Calculated properties

When Mg2TiTa3O12 in Cmm2 is calculated with r²SCAN, the density ρ is 6.81 g/cc, the decomposition energy (negative if stable) is 77 meV atom⁻¹, the atomisation energy per atom is 6.68 eV/atom and the density of states at the Fermi level is 0.23 per eV per atom.